DFT results

formula, symmetry, method, result
orthorhombic Mn2Pd5Sb, Pbam, r²SCAN, number of electrons in occupied 5p states per Sb atom 3.5; normalized first moment of the occupied Sb 5p projected density of states about E_F -4.77 eV
tetragonal BaCoZnP, P4/nmm, r2SCAN+rVV10, number of electrons in occupied 3p states per P atom 4.1; normalized first moment of the occupied P 3p projected density of states about E_F -4.26 eV
orthorhombic Ca2PaN3, Immm, r²SCAN, number of electrons in occupied 6d states per Pa atom 2.1; VBM-referenced center of mass of the occupied Pa 6d partial DOS -2.37 eV; number of electrons in occupied 5f states per Pa atom 1.6; VBM-referenced center of mass of the occupied Pa 5f partial DOS -1.28 eV; number of electrons in occupied 2p states per N atom 4.3; VBM-referenced center of mass of the occupied N 2p partial DOS -1.57 eV
monoclinic SrSn(AsO4)2, C2/m, r²SCAN, number of electrons in occupied 5s states per Sn atom 0.6; VBM-referenced center of mass of the occupied Sn 5s partial DOS -7.33 eV; number of electrons in occupied 5p states per Sn atom 0.9; VBM-referenced center of mass of the occupied Sn 5p partial DOS -4.81 eV; number of electrons in occupied 4s states per As atom 0.5; VBM-referenced center of mass of the occupied As 4s partial DOS -8.39 eV
tetragonal La2AuGa12, P4/nbm, r²SCAN, number of electrons in occupied 5d states per La atom 2.1; normalized first moment of the occupied La 5d projected density of states about E_F -2.79 eV; number of electrons in occupied 4f states per La atom 0.2; normalized first moment of the occupied La 4f projected density of states about E_F -1.60 eV; number of electrons in occupied 5d states per Au atom 9.4; normalized first moment of the occupied Au 5d projected density of states about E_F -6.17 eV
Sr3IrO6, R-3, r²SCAN, number of electrons in occupied 5d states per Ir atom 6.0; VBM-referenced center of mass of the occupied Ir 5d partial DOS -4.89 eV; number of electrons in occupied 2p states per O atom 5.1; VBM-referenced center of mass of the occupied O 2p partial DOS -2.38 eV
orthorhombic LaFe2Co2B, Cmm2, r²SCAN, number of electrons in occupied 3d states per Co atom 7.8; normalized first moment of the occupied Co 3d projected density of states about E_F -2.22 eV; number of electrons in occupied 2p states per B atom 2.8; normalized first moment of the occupied B 2p projected density of states about E_F -3.59 eV
orthorhombic Lu2GaSbO7, Imma, r²SCAN, number of electrons in occupied 4p states per Ga atom 0.7; VBM-referenced center of mass of the occupied Ga 4p partial DOS -3.62 eV; number of electrons in occupied 5s states per Sb atom 0.7; VBM-referenced center of mass of the occupied Sb 5s partial DOS -8.41 eV; number of electrons in occupied 5p states per Sb atom 1.1; VBM-referenced center of mass of the occupied Sb 5p partial DOS -5.24 eV
orthorhombic Sc3AlO6, Cmc21, r²SCAN, number of electrons in occupied 3d states per Sc atom 1.2; VBM-referenced center of mass of the occupied Sc 3d partial DOS -2.41 eV; number of electrons in occupied 3p states per Al atom 0.7; VBM-referenced center of mass of the occupied Al 3p partial DOS -3.27 eV; number of electrons in occupied 2p states per O atom 5.0; VBM-referenced center of mass of the occupied O 2p partial DOS -2.01 eV
triclinic (N2H5)4(P4O12), P-1, r2SCAN+rVV10, number of electrons in occupied 3p states per P atom 1.2; VBM-referenced center of mass of the occupied P 3p partial DOS -5.85 eV; number of electrons in occupied 2p states per O atom 5.0; VBM-referenced center of mass of the occupied O 2p partial DOS -3.08 eV; number of electrons in occupied 2p states per N atom 3.8; VBM-referenced center of mass of the occupied N 2p partial DOS -5.42 eV
TlPb2AcBr8, P2/m, r2SCAN+rVV10, number of electrons in occupied 6s states per Tl atom 2.0; VBM-referenced center of mass of the occupied Tl 6s partial DOS -3.24 eV; number of electrons in occupied 6p states per Tl atom 0.8; number of electrons in occupied 6s states per Pb atom 2.0; VBM-referenced center of mass of the occupied Pb 6s partial DOS -6.71 eV; number of electrons in occupied 6p states per Pb atom 1.3
tetragonal GdTl, P4/mmm, r²SCAN, number of electrons in occupied 5d states per Gd atom 2.1; normalized first moment of the occupied Gd 5d projected density of states about E_F -1.79 eV; number of electrons in occupied 4f states per Gd atom 7.0; normalized first moment of the occupied Gd 4f projected density of states about E_F -5.66 eV; number of electrons in occupied 6s states per Tl atom 1.3; normalized first moment of the occupied Tl 6s projected density of states about E_F -6.68 eV
tetragonal Mg2RhPd2Zn5, P4/mbm, r²SCAN, number of electrons in occupied 4d states per Rh atom 8.8; normalized first moment of the occupied Rh 4d projected density of states about E_F -2.08 eV; number of electrons in occupied 4d states per Pd atom 9.6; normalized first moment of the occupied Pd 4d projected density of states about E_F -3.64 eV; number of electrons in occupied 3d states per Zn atom 10; normalized first moment of the occupied Zn 3d projected density of states about E_F -7.52 eV
EuSc(BO3)2, R-3, r²SCAN, number of electrons in occupied 5d states per Eu atom 1.0; VBM-referenced center of mass of the occupied Eu 5d partial DOS -3.42 eV; number of electrons in occupied 4f states per Eu atom 6.2; VBM-referenced center of mass of the occupied Eu 4f partial DOS -1.09 eV; number of electrons in occupied 3d states per Sc atom 1.1; VBM-referenced center of mass of the occupied Sc 3d partial DOS -3.36 eV
monoclinic Ag2GaS3, Cc, r²SCAN, number of electrons in occupied 4d states per Ag atom 9.7; normalized first moment of the occupied Ag 4d projected density of states about E_F -3.44 eV; number of electrons in occupied 4s states per Ga atom 1.0; normalized first moment of the occupied Ga 4s projected density of states about E_F -8.06 eV; number of electrons in occupied 4p states per Ga atom 1.7; number of electrons in occupied 3p states per S atom 4.7
Ca2Ni4Ge3P, P-4m2, r²SCAN, number of electrons in occupied 3d states per Ni atom 8.9; normalized first moment of the occupied Ni 3d projected density of states about E_F -2.20 eV; number of electrons in occupied 4s states per Ge atom 1.6; normalized first moment of the occupied Ge 4s projected density of states about E_F -9.05 eV; number of electrons in occupied 4p states per Ge atom 3.3; normalized first moment of the occupied Ge 4p projected density of states about E_F -3.33 eV
Mg2TiZn3, P4/mmm, r²SCAN, number of electrons in occupied 3d states per Ti atom 3.3; normalized first moment of the occupied Ti 3d projected density of states about E_F -1.37 eV; number of electrons in occupied 3d states per Zn atom 10; normalized first moment of the occupied Zn 3d projected density of states about E_F -7.60 eV
CuFeTeO6, P42nm, r2SCAN+U, number of electrons in occupied 3d states per Cu atom 8.9; VBM-referenced center of mass of the occupied Cu 3d partial DOS -4.79 eV; number of electrons in occupied 3d states per Fe atom 5.6; VBM-referenced center of mass of the occupied Fe 3d partial DOS -5.79 eV; number of electrons in occupied 5s states per Te atom 0.7; VBM-referenced center of mass of the occupied Te 5s partial DOS -10.04 eV
tetragonal Hf2Ni2GaSb, I-42d, r²SCAN, number of electrons in occupied 4p states per Ga atom 2.6; VBM-referenced center of mass of the occupied Ga 4p partial DOS -2.06 eV; number of electrons in occupied 5s states per Sb atom 1.5; VBM-referenced center of mass of the occupied Sb 5s partial DOS -10.36 eV; number of electrons in occupied 5p states per Sb atom 3.7; VBM-referenced center of mass of the occupied Sb 5p partial DOS -3.73 eV
Ni4PtGa3, Pmma, r²SCAN, number of electrons in occupied 4p states per Ga atom 2.4; normalized first moment of the occupied Ga 4p projected density of states about E_F -4.69 eV
cubic (NH4)2TeBr6, Fm-3m, r2SCAN+rVV10, number of electrons in occupied 5p states per Te atom 2.4; VBM-referenced center of mass of the occupied Te 5p partial DOS -4.59 eV; number of electrons in occupied 4p states per Br atom 5.4; VBM-referenced center of mass of the occupied Br 4p partial DOS -1.81 eV
InHfTe2, R3m, r2SCAN+rVV10, number of electrons in occupied 5p states per Te atom 4.3; normalized first moment of the occupied Te 5p projected density of states about E_F -3.61 eV
La3TiBi5, P63/mcm, r2SCAN+rVV10, number of electrons in occupied 5d states per La atom 2.1; number of electrons in occupied 4f states per La atom 0.2; normalized first moment of the occupied La 4f projected density of states about E_F -1.40 eV; number of electrons in occupied 3d states per Ti atom 2.8; normalized first moment of the occupied Ti 3d projected density of states about E_F -1.75 eV; number of electrons in occupied 6s states per Bi atom 1.7
cubic ordered Nb3Ga0.5Al0.5, Pm-3, r²SCAN, number of electrons in occupied 4d states per Nb atom 4.3; normalized first moment of the occupied Nb 4d projected density of states about E_F -1.87 eV; number of electrons in occupied 4s states per Ga atom 1.0; normalized first moment of the occupied Ga 4s projected density of states about E_F -7.05 eV; number of electrons in occupied 4p states per Ga atom 2.3; normalized first moment of the occupied Ga 4p projected density of states about E_F -2.62 eV
Sr4Ru6O18Cl, I23, r²SCAN, number of electrons in occupied 4d states per Ru atom 5.6; normalized first moment of the occupied Ru 4d projected density of states about E_F -4.92 eV; number of electrons in occupied 3p states per Cl atom 5.7; normalized first moment of the occupied Cl 3p projected density of states about E_F -3.38 eV; number of electrons in occupied 2p states per O atom 4.9; normalized first moment of the occupied O 2p projected density of states about E_F -4.26 eV
HfIrGe, P-62m, r²SCAN, number of electrons in occupied 5d states per Hf atom 3.1; normalized first moment of the occupied Hf 5d projected density of states about E_F -3.21 eV; number of electrons in occupied 5d states per Ir atom 8.0; normalized first moment of the occupied Ir 5d projected density of states about E_F -3.64 eV; number of electrons in occupied 4s states per Ge atom 1.3; normalized first moment of the occupied Ge 4s projected density of states about E_F -10.37 eV
tetragonal HoCo2B2, I4/mmm, r²SCAN, number of electrons in occupied 5d states per Ho atom 2.1; normalized first moment of the occupied Ho 5d projected density of states about E_F -3.40 eV; number of electrons in occupied 3d states per Co atom 7.8; normalized first moment of the occupied Co 3d projected density of states about E_F -2.42 eV; number of electrons in occupied 2p states per B atom 2.6; normalized first moment of the occupied B 2p projected density of states about E_F -3.58 eV
CaFeV(P2O7)2, P1, r2SCAN+U, number of electrons in occupied 3d states per Fe atom 5.6; VBM-referenced center of mass of the occupied Fe 3d partial DOS -7.40 eV; number of electrons in occupied 3d states per V atom 3.0; VBM-referenced center of mass of the occupied V 3d partial DOS -2.11 eV; number of electrons in occupied 3p states per P atom 1.1; VBM-referenced center of mass of the occupied P 3p partial DOS -6.84 eV
orthorhombic SrPdAl2, Cmcm, r²SCAN, number of electrons in occupied 4d states per Pd atom 9.4; normalized first moment of the occupied Pd 4d projected density of states about E_F -3.88 eV; number of electrons in occupied 3p states per Al atom 2.5; normalized first moment of the occupied Al 3p projected density of states about E_F -2.57 eV
tetragonal Cu15Al4Si, P4/mmm, r²SCAN, number of electrons in occupied 3d states per Cu atom 9.7; normalized first moment of the occupied Cu 3d projected density of states about E_F -3.58 eV; number of electrons in occupied 3p states per Al atom 2.7; normalized first moment of the occupied Al 3p projected density of states about E_F -4.16 eV; number of electrons in occupied 3p states per Si atom 3.4; normalized first moment of the occupied Si 3p projected density of states about E_F -4.42 eV
orthorhombic Sc3PdGa, Cmcm, r²SCAN, number of electrons in occupied 3d states per Sc atom 1.8; normalized first moment of the occupied Sc 3d projected density of states about E_F -1.68 eV; number of electrons in occupied 4d states per Pd atom 9.3; normalized first moment of the occupied Pd 4d projected density of states about E_F -3.56 eV; number of electrons in occupied 4s states per Ga atom 1.3; normalized first moment of the occupied Ga 4s projected density of states about E_F -6.56 eV
orthorhombic BiIn2S4, Imma, r2SCAN+rVV10, number of electrons in occupied 3p states per S atom 4.6; normalized first moment of the occupied S 3p projected density of states about E_F -4.20 eV